cubic Tl₂AgTiF₆ [Fm3̄m, No. 225] by PET-OMat-S (machine-learned potential) => unit cell volume 708.4 Å³, number of formula units Z 4, volume per atom 17.71 Å³
tetragonal Sc₄Bi₂O [I4/mmm, No. 139] by r²SCAN => unit cell volume (14 atoms) 295.3 Å³
monoclinic Mg₃SnGe₅P₆ [Cm, No. 8] by GGA-PBEsol => volume of the unit cell 568.9 Å³, number of formula units Z 2
orthorhombic MgSnN₂ by r²SCAN+rVV10 => unit cell volume (Z = 4) 221.0 Å³
chalcopyrite AgGaTe₂ by GGA-PBEsol => unit cell volume (Z = 4) 477.2 Å³, volume per atom 29.82 Å³
Li2P2S6 [C2/m] by r²SCAN => cell volume 425.0 Å³, number of atoms in the cell 20, volume per atom 21.25 Å³
orthorhombic GdFe₂Ga₂Al₈ [Cmcm, No. 63] by PBE+U => unit-cell volume 818.5 Å³, number of atoms in the cell 52
tetragonal Mn₂Ni₅Ga [I4/mmm, No. 139] by r²SCAN => volume of the conventional unit cell (16 atoms) 183.4 Å³
monoclinic Y₄GeSbTe₂ [P2/m, No. 10] by r²SCAN+rVV10 => unit-cell volume 227.2 Å³, number of atoms in the cell 8
orthorhombic Sr₄AgAu₃P₂Sb₂ [Imm2, No. 44] by HSE12s => volume of the conventional unit cell (24 atoms) 622.2 Å³
La2YIn [P4/mmm] by r²SCAN => unit-cell volume 125.1 Å³, number of atoms in the cell 4
zincblende BP by GGA-PBE => volume of the unit cell (8 atoms) 93.97 Å³
cubic ScMg₂Al [Fm3̄m, No. 225] by r²SCAN => unit cell volume (Z = 4) 321.3 Å³
Sr2AlSbO6 [Fm-3m] by r²SCAN => conventional cell volume (40 atoms) 469.9 Å³
WMoN2 [P3m1] by GGA-PBEsol => unit-cell volume (8 atoms) 79.45 Å³
KZnPO4 [P63] by r²SCAN => unit cell volume (14 atoms) 205.0 Å³
infinite-layer CaCuO₂ by PBEsol+D3(BJ) => conventional cell volume (4 atoms) 44.54 Å³
orthorhombic La₁₁Pd₄Ag₉ [Cmmm, No. 65] by r²SCAN => unit cell volume 1248 Å³, number of atoms in the cell 48
monoclinic NbMoSe₄ [Cm, No. 8] by r²SCAN+D3(BJ) => unit cell volume 251.8 Å³, number of atoms in the cell 12, volume per atom 20.98 Å³
monoclinic LaYCo₄Au₄As₄ [Pm, No. 6] by MACE-MPA-0 (machine-learned potential) => conventional cell volume 243.0 Å³, number of formula units Z 1
rhombohedral Mn₂SBr₂ [R3m, No. 160] by r²SCAN+rVV10 => unit cell volume (hexagonal axes, 15 atoms) 334.8 Å³
fluorite-type PtGa₂ [Fm3̄m, No. 225] by PET-OMAD-S (machine-learned potential) => cell volume V (12 atoms) 207.4 Å³
tetragonal Pm₂AsS [I4₁/amd, No. 141] by r²SCAN+rVV10 => cell volume V 396.3 Å³, number of atoms in the cell 16
tetragonal NaPd₄P₂ [P4₂/mnm, No. 136] by r²SCAN+rVV10 => unit-cell volume 218.0 Å³, number of formula units Z 2, volume per atom 15.57 Å³
hexagonal RbNdTe₂ [P6₃/mmc, No. 194] by GGA-PBE => unit cell volume (8 atoms) 321.2 Å³
cubic Cr₃W₅ [Im3̄m, No. 229] by GGA-PBEsol => cell volume V 225.5 Å³, number of atoms in the cell 16
tetragonal KRh₂As₂ [I4/mmm, No. 139] by GGA-PBE => volume of the unit cell (10 atoms) 219.7 Å³, volume per atom 21.97 Å³
tetragonal Nb₅Te₄ [I4/m, No. 87] by GGA-PBEsol => unit cell volume (18 atoms) 383.3 Å³, volume per atom 21.29 Å³
tetragonal H₈N₂IBr [P4mm, No. 99] by SCAN+rVV10 => unit cell volume 144.4 Å³, number of formula units Z 1, volume per atom 12.04 Å³
tetragonal Hf₅NbPd₂ [I4/mmm, No. 139] by SevenNet-l3i5 (machine-learned potential) => conventional cell volume 314.2 Å³, number of formula units Z 2
tetragonal SnF₄ [I4/mmm, No. 139] by vdW-DF-cx => volume of the conventional unit cell (Z = 2) 137.8 Å³, volume per atom 13.78 Å³
trigonal Y₂S₃ [P3̄m1, No. 164] by GGA-PBEsol => unit cell volume (Z = 1) 112.8 Å³, volume per atom 22.57 Å³